Zr$_2$SiAsS$_2$ (space group P$\bar{4}$m2); DFT-r2SCAN; CIE 1976 lightness 71; color coordinate a* -2; CIELAB b* (+ yellow, − blue) 1; C* (CIELAB color) 2
Ir$_4$Zn$_5$ (space group I4/mmm); DFT-r2SCAN; CIE 1976 lightness 78; color coordinate a* -2; CIELAB b* (+ yellow, − blue) -1; C* (CIELAB color) 3
NbCr$_4$Al (space group F$\bar{4}$3m); DFT-r2SCAN; CIE 1976 lightness 84; color coordinate a* -3; CIELAB b* (+ yellow, − blue) 3; C* (CIELAB color) 4
PdTe$_2$ (space group C2/m); r²SCAN+rVV10; CIE 1976 lightness 84; color coordinate a* 0.00; CIELAB b* (+ yellow, − blue) 5; C* (CIELAB color) 5